First-principles data

1. beta-NaFeO2-type zinc germanium nitride: HSE06 with spin-orbit coupling valley splitting Δv of the valence band edge at the HSE06 level 0.000 meV, HSE06 Rashba fraction of the CBM spin texture 0.00 %, HSE06 Rashba fraction of the VBM spin texture 0.00 %